Computed values

Ta₂AuZn [Cmm2]
functional: DFT (r2SCAN)
reflectance at a wavelength of 450 nm: 52 %
reflectance at a wavelength of 550 nm: 56 %
reflectance at a wavelength of 633 nm: 59 %
reflectance at a wavelength of 650 nm: 60 %

LaYMg [I4mm]
functional: DFT (r2SCAN)
Im ε_inter at ħω = 0.5 eV: 68
Im ε_inter at ħω = 0.75 eV: 60
Im ε_inter at ħω = 1 eV: 42
Im ε_inter at ħω = 1.25 eV: 24
Im ε_inter at ħω = 1.5 eV: 27
Im ε_inter at ħω = 2 eV: 21

boron subphosphide [R3̄m]
functional: DFT (r2SCAN)
per-atom electron population of the occupied B(2p) states: 2.4
boron 2p band centre (filled states only, valence band top at zero): -4.48 eV
per-atom electron population of the occupied P(3p) states: 3.1
phosphorus 3p band centre (filled states only, valence band top at zero): -4.03 eV

samarium(III) bromide [Cmcm]
functional: hybrid DFT (HSE06)
remark: 4f levels left out
theoretical monolayer energy gap: 4.07 eV

CsNa₂Y₂(BO₃)(PO₄)₂ [Cmcm]
functional: DFT (r2SCAN)
m_e*[100]: 0.44 m_e
b-axis electron effective mass: 0.52 m_e
electron mass parallel to the c-axis: 0.56 m_e

alpha-triphosphorus pentanitride [C2/c], hydrogen in an interstitial position, at the chemical potential limit most favorable to the defect
functional: r²SCAN with HSE06 band edges
defect formation energy at the valence band maximum (q = +1): -1.02 eV
defect formation energy at the valence band maximum (q = -1): 4.01 eV

Li₄FeNbTe₂O₁₂ [P1]
functional: r²SCAN+U
effective electron mass along a direction 25° from [010]: 0.93 m_e
effective electron mass at 27° to the [11̄1] direction: 1.0 m_e
effective electron mass at 16° to the [101̄] direction: 1.1 m_e

AgSnBr₃ [P2₁/m]
functional: r²SCAN+rVV10
E_hull: 20 meV per atom
atomisation energy per atom: 2.87 eV/atom
mass density: 5.35 g/cm3
energy of formation including the spin-orbit interaction: -0.644 eV/atom

AlNb2W3 [P4/mmm]
functional: DFT (PBEsol)
V/N: 16 Å3/atom

Ni₂Sb₂Te₅ [P3]
functional: DFT (r2SCAN)
formation enthalpy: -0.2 eV/atom

GeSbSe₂F [C2/m]
functional: HSE06+D3
formation enthalpy: -0.7 eV/atom

Hg₂Cd₂ZnTe₅ [I4̄m2]
functional: r²SCAN+rVV10
V/N: 33 Å3/atom

YSc₂Zn [Immm]
functional: DFT (r2SCAN)
distance between the nearest scandium and zinc atoms: 2.88 angstrom
distance between the nearest yttrium and zinc atoms: 3.07 angstrom

silver aluminum oxide [I4̄2d]
functional: hybrid DFT (HSE06)
theoretical bandgap energy: 2.3 eV
observed: AgAlO2 (orthorhombic β, Pna21): band gap 2.95 eV

Rh₂IrZn [Cm]
functional: DFT (r2SCAN)
optical absorption per unit volume of a small spherical particle in water between 400 and 700 nm: 10 μm²/μm³
optical absorption per unit volume of a small spherical particle in water between 700 and 1350 nm: 2.3 μm²/μm³

Sr₆BiFe(BO₃)₆ [R3̄]
functional: r²SCAN+U and HSE06
ε_inf: 3.24
lattice contribution to the static dielectric constant: 9.85
refractive index: 1.80
birefringence δ: 0.064
sub-bandgap reflectance: 0.081
electronic contribution to the polarizability: 40.9 Å³ per formula unit